First-principles data

- Sb8Te3 (space group No. 166): DFT-r2SCAN E_f -0.05 eV per atom
- CuCdAlS3 (space group No. 8): DFT-r2SCAN E_f -0.89 eV per atom
- Li2AgMnCl6 (space group No. 1): r2SCAN+U E_f -1.45 eV per atom
- Ir3Sn (space group No. 221): PET-OMAD-S (machine-learned potential) E_f 0.04 eV per atom
- Au5AgP (space group No. 123): WC (remark: doubtful: it includes the strain energy of another functional's geometry) E_f 0.11 eV per atom
- CsAu2PS4 (space group No. 23): r2SCAN+rVV10 E_f -0.53 eV per atom
- In2SbBi (space group No. 122): DFT-HSE06 E_f -0.15 eV per atom
- PtAu14In (space group No. 38): DFT-r2SCAN E_f -0.05 eV per atom
- NbPt3Si (space group No. 129): DFT-r2SCAN E_f -0.77 eV per atom
- YZrCo4 (space group No. 216): DFT-r2SCAN E_f -0.12 eV per atom
- PbTi2O6 (space group No. 12): DFT-r2SCAN E_f -2.52 eV per atom
- Nb5S2 (space group No. 139): vdW-DF3-opt1 E_f -0.66 eV per atom